DFT results

monoclinic Al2Zn4Zr3 [C2/m, no. 12]
functional: r2SCAN meta-GGA
number of 4d electrons per zirconium atom in filled states: 3.5
band center ε_4d − E_F of occupied Zr states: -1.81 eV
number of 3d electrons per zinc atom in filled states: 9.9
band center ε_3d − E_F of occupied Zn states: -7.35 eV
number of 3p electrons per aluminum atom in filled states: 2.9
band center ε_3p − E_F of occupied Al states: -2.63 eV

cubic Pd6PtZn [Fm-3m, no. 225]
functional: r2SCAN meta-GGA
number of 4d electrons per palladium atom in filled states: 9.3
band center ε_4d − E_F of occupied Pd states: -2.65 eV
number of 5d electrons per platinum atom in filled states: 8.9
band center ε_5d − E_F of occupied Pt states: -3.13 eV
number of 3d electrons per zinc atom in filled states: 10
band center ε_3d − E_F of occupied Zn states: -7.00 eV

monoclinic Si [P21/m, no. 11]
functional: r2SCAN meta-GGA
number of 3p electrons per silicon atom in filled states: 2.8
occupied Si 3p band centre relative to the VBM: -3.50 eV

cubic Ba2O6YZr [Fm-3m, no. 225]
functional: r2SCAN meta-GGA
number of 2p electrons per oxygen atom in filled states: 5.0
band center ε_2p − E_F of occupied O states: -1.39 eV

hexagonal Ge2NiY6 [P-62m, no. 189]
functional: r2SCAN meta-GGA
number of 4p electrons per germanium atom in filled states: 3.3
band center ε_4p − E_F of occupied Ge states: -1.94 eV

orthorhombic Au7Cu5Mg [Imm2, no. 44]
functional: r2SCAN meta-GGA
number of 3d electrons per copper atom in filled states: 9.8
band center ε_3d − E_F of occupied Cu states: -2.66 eV
number of 5d electrons per gold atom in filled states: 9.8
band center ε_5d − E_F of occupied Au states: -4.61 eV

orthorhombic F6TiU [Immm, no. 71]
functional: r²SCAN+U
number of 2p electrons per fluorine atom in filled states: 5.5
occupied F 2p band centre relative to the VBM: -6.87 eV

orthorhombic ClOSc [Pmmn, no. 59]
functional: r²SCAN+rVV10
number of 3d electrons per scandium atom in filled states: 1.2
occupied Sc 3d band centre relative to the VBM: -2.23 eV
number of 2p electrons per oxygen atom in filled states: 5.0
occupied O 2p band centre relative to the VBM: -2.14 eV
number of 3p electrons per chlorine atom in filled states: 5.4
occupied Cl 3p band centre relative to the VBM: -1.02 eV

tetragonal Al2Fe2HfIr2Zr [P-4m2, no. 115]
functional: r2SCAN meta-GGA
number of 5d electrons per iridium atom in filled states: 8.0
occupied Ir 5d band centre relative to the VBM: -3.50 eV
number of 3p electrons per aluminum atom in filled states: 2.4
occupied Al 3p band centre relative to the VBM: -3.57 eV

monoclinic Bi6F2O14P2Zn [C2/c, no. 15]
functional: r2SCAN meta-GGA
number of 3p electrons per phosphorus atom in filled states: 1.1
occupied P 3p band centre relative to the VBM: -5.55 eV
number of 2p electrons per oxygen atom in filled states: 5.0
occupied O 2p band centre relative to the VBM: -2.67 eV
number of 2p electrons per fluorine atom in filled states: 5.6
occupied F 2p band centre relative to the VBM: -6.00 eV

hexagonal LaN4Zr3 [P63/mmc, no. 194]
functional: r2SCAN meta-GGA
number of 5d electrons per lanthanum atom in filled states: 1.7
band center ε_5d − E_F of occupied La states: -3.26 eV
number of 4f electrons per lanthanum atom in filled states: 0.3
band center ε_4f − E_F of occupied La states: -2.53 eV
number of 4d electrons per zirconium atom in filled states: 2.3
band center ε_4d − E_F of occupied Zr states: -4.19 eV

monoclinic BrI5Sr3 [P2/m, no. 10]
functional: r²SCAN+rVV10
number of 5p electrons per iodine atom in filled states: 5.8
occupied I 5p band centre relative to the VBM: -1.21 eV
number of 4p electrons per bromine atom in filled states: 5.8
occupied Br 4p band centre relative to the VBM: -2.00 eV

monoclinic Ba8Ga2Pd [C2/m, no. 12]
functional: r²SCAN+rVV10
number of 4p electrons per gallium atom in filled states: 3.2
band center ε_4p − E_F of occupied Ga states: -0.88 eV

trigonal Mo4Nb3Ta2 [P-3m1, no. 164]
functional: r2SCAN meta-GGA
number of 5d electrons per tantalum atom in filled states: 3.8
band center ε_5d − E_F of occupied Ta states: -2.04 eV
number of 4d electrons per niobium atom in filled states: 4.2
band center ε_4d − E_F of occupied Nb states: -2.00 eV
number of 4d electrons per molybdenum atom in filled states: 5.3
band center ε_4d − E_F of occupied Mo states: -1.97 eV

orthorhombic ordered SrIn0.5Ga1.5 [Fmmm, no. 69]
functional: r2SCAN meta-GGA
number of 4p electrons per gallium atom in filled states: 2.6
band center ε_4p − E_F of occupied Ga states: -2.11 eV

orthorhombic K2NiTe2 [Immm, no. 71]
functional: r²SCAN+rVV10
number of 5p electrons per tellurium atom in filled states: 4.8
occupied Te 5p band centre relative to the VBM: -2.44 eV

InGaSn5 [P4/mmm]
functional: r2SCAN meta-GGA
number of 4p electrons per gallium atom in filled states: 2.1
band center ε_4p − E_F of occupied Ga states: -4.36 eV
number of 5s electrons per tin atom in filled states: 1.6
band center ε_5s − E_F of occupied Sn states: -6.48 eV
number of 5p electrons per tin atom in filled states: 2.2
band center ε_5p − E_F of occupied Sn states: -3.24 eV

ThCr2Si2-type Ir2LaSi2
functional: r2SCAN meta-GGA
number of 5d electrons per lanthanum atom in filled states: 2.3
band center ε_5d − E_F of occupied La states: -3.21 eV
number of 4f electrons per lanthanum atom in filled states: 0.2
band center ε_4f − E_F of occupied La states: -2.39 eV
number of 5d electrons per iridium atom in filled states: 8.0
band center ε_5d − E_F of occupied Ir states: -3.77 eV

rhombohedral CsO6Te2 [R-3m, no. 166]
functional: r2SCAN meta-GGA
number of 5p electrons per cesium atom in filled states: 6.0
occupied Cs 5p band centre relative to the VBM: -7.39 eV
number of 5s electrons per tellurium atom in filled states: 0.9
occupied Te 5s band centre relative to the VBM: -10.24 eV
number of 5p electrons per tellurium atom in filled states: 1.3
occupied Te 5p band centre relative to the VBM: -7.01 eV

orthorhombic CuPb2Se5U [Cmc21, no. 36]
functional: r²SCAN+rVV10
number of 5f electrons per uranium atom in filled states: 2.8
occupied U 5f band centre relative to the VBM: -1.23 eV
number of 4p electrons per selenium atom in filled states: 4.5
occupied Se 4p band centre relative to the VBM: -2.65 eV

tetragonal CuGe4Pt3Y2 [P-4m2, no. 115]
functional: r2SCAN meta-GGA
number of 4d electrons per yttrium atom in filled states: 2.1
band center ε_4d − E_F of occupied Y states: -2.65 eV
number of 5d electrons per platinum atom in filled states: 9.0
band center ε_5d − E_F of occupied Pt states: -4.14 eV
number of 3d electrons per copper atom in filled states: 9.7
band center ε_3d − E_F of occupied Cu states: -3.25 eV

tetragonal CoScSn [P4/nmm, no. 129]
functional: r2SCAN meta-GGA
number of 5p electrons per tin atom in filled states: 3.3
band center ε_5p − E_F of occupied Sn states: -2.77 eV

monoclinic Am2K3NaO6 [C2/c, no. 15]
functional: r2SCAN meta-GGA
number of 3p electrons per potassium atom in filled states: 5.9
occupied K 3p band centre relative to the VBM: -13.93 eV
number of 6d electrons per americium atom in filled states: 1.4
occupied Am 6d band centre relative to the VBM: -3.65 eV
number of 5f electrons per americium atom in filled states: 5.9
occupied Am 5f band centre relative to the VBM: -1.46 eV

monoclinic CrGdI6 [C2, no. 5]
functional: r²SCAN+U+rVV10
number of 5d electrons per gadolinium atom in filled states: 1.8
number of 4f electrons per gadolinium atom in filled states: 7.1
occupied Gd 4f band centre relative to the VBM: -4.69 eV
number of 3d electrons per chromium atom in filled states: 4.7
occupied Cr 3d band centre relative to the VBM: -2.38 eV
number of 5p electrons per iodine atom in filled states: 5.3